DFT results

At the PET-OMat-S (machine-learned potential) level, GaAlNP (P3m1, no. 156) shows a cell volume V of 63.70 Å³ and a number of formula units Z of 1. According to DFT (PBEsol), Y₂Co₂In intermetallic (P4/mbm, no. 127) has a volume of the conventional unit cell (Z = 2) of 190.7 Å³ and a volume per atom of 19.07 Å³. At the SevenNet-l3i5 (machine-learned potential) level, Ir₅Co₃Al₈ intermetallic (Pmmm, no. 47) shows a unit cell volume of 206.0 Å³ and a number of formula units Z of 1. At the rVV10 level, GeInSbSe (P3m1, no. 156) shows a volume of the conventional unit cell (Z = 1) of 122.1 Å³.